DFT results

TaCr$_{3}$S$_{8}$ in No. 166, 120-degree spin ordering / HSE / largest on-site spin moment: 2.796 Bohr magnetons
NiAlCl6 in C2/m / HSE / largest on-site spin moment: 0.962 Bohr magnetons
SrEu$_{3}$Mg$_{4}$Bi$_{8}$ in No. 38 / HSEsol / largest on-site spin moment: 6.995 Bohr magnetons
FeCuO$_{3}$ in No. 148 / optPBE-vdW / largest on-site spin moment: 1.857 Bohr magnetons